With DFT (PBEsol), we obtain for MnFe₂Co₃Si₆ [C2/m] an atomic volume of 10 Å³ per atom.

With DFT (r2SCAN), we obtain for V2Ru3Ga [P4/mmm] a shear modulus μ of 117 GPa, a Young's modulus (Y) of 303 GPa, a Poisson's ratio ν of 0.30, a ρ of 9.83 g/cm^3, a bulk modulus of elasticity of 249 GPa and a universal anisotropy index A^U of 0.05.

Calculations on a film of SrHfO₃(010) on IrAs₃(100) with r2SCAN+rVV10 with HSE06 band edges yield a valence band step from IrAs₃ to SrHfO₃ of -3.71 eV and a conduction band step from IrAs₃ to SrHfO₃ of 1.30 eV.

With r2SCAN+rVV10, we obtain for CuSH [P21] an a-axis hole effective mass of 0.75 m_0, a hole effective mass along the b axis of 2.6 m_0 and an out-of-plane hole effective mass (⊥ ab) of 4.2 m_0.